First-principles data

With r2SCAN+rVV10, we obtain for Rb2CdI2Cl2 in I4/mmm, no. 139 a nearest neighbours (Cd–Cl) of 2.64 Å, a nearest neighbours (Cd–I) of 2.92 Å and a nearest neighbours (Rb–Cl) of 3.46 Å.

Calculations on C16H14OS in Pc, no. 7 with r2SCAN+SOC yield a valence spin splitting of 1 meV and a conduction spin splitting of 1 meV.